When Ir1 O4 Ta1 (#113) is calculated with r2SCAN, the volume of the conventional unit cell is 135.8 Å³ and the number of atoms in the cell is 12.
We ran r2SCAN+rVV10 on Pb1 Sc2 Se4 (#62) and found that its volume of the conventional unit cell is 682.4 Å³ and its number of formula units Z is 4.
We ran PBE+U on Cd2 F6 Fe2 O1 (#227) and found that its volume of the conventional unit cell is 1179 Å³ and its number of atoms in the cell is 88.
When La4 Mn3 Ni1 O12 (#12) is calculated with r2SCAN+rVV10, the volume of the conventional unit cell is 465.6 Å³ and the number of atoms in the cell is 40.
We ran PET-MAD-S 1.6 (machine-learned potential) on Hf1 Se5 W1 (#107) and found that its volume of the conventional unit cell (14 atoms) is 553.9 Å³ and its volume per atom is 39.56 Å³.
We ran r2SCAN+rVV10 on C16H6Cl14Si2 (P-1) and found that its volume of the conventional unit cell is 1313 Å³ and its number of formula units Z is 2.
We ran SevenNet-0 (machine-learned potential) on Ag1 Ti2 (#139) and found that its volume of the conventional unit cell is 105.0 Å³ and its number of formula units Z is 2.
When Fe1 Na1 O8 Tc2 (#12) is calculated with r2SCAN+U, the volume of the conventional unit cell is 355.2 Å³, the number of atoms in the cell is 24 and the volume per atom is 14.80 Å³.
When Cu3 Te12 Y7 (#1) is calculated with r2SCAN+rVV10, the volume of the conventional unit cell is 674.3 Å³ and the number of atoms in the cell is 22.
We ran r2SCAN+D4 on Bi2 O4 Sr3 Te2 (#166) and found that its volume of the conventional unit cell (hexagonal axes) is 722.0 Å³ and its number of atoms in the cell is 33.
When Ba1 K3 O5 Rh1 (#1) is calculated with r2SCAN, the volume of the conventional unit cell is 174.8 Å³ and the number of formula units Z is 1.
When Cr1 O4 Th1 (#141) is calculated with r2SCAN+U+rVV10, the volume of the conventional unit cell (24 atoms) is 344.9 Å³.
When Ag1 Ba1 Er1 S3 (#12) is calculated with r2SCAN, the volume of the conventional unit cell (24 atoms) is 586.1 Å³.
When Ag1 Cu1 Ga2 S2 Te2 (#5) is calculated with HSE06, the volume of the conventional unit cell is 388.7 Å³ and the number of formula units Z is 2.
We ran PBEsol on Ag2 Au2 In1 (#156) and found that its volume of the conventional unit cell (Z = 2) is 178.6 Å³.
We ran r2SCAN on Li1 Lu1 S2 (#166) and found that its volume of the conventional unit cell (hexagonal axes, 12 atoms) is 234.1 Å³.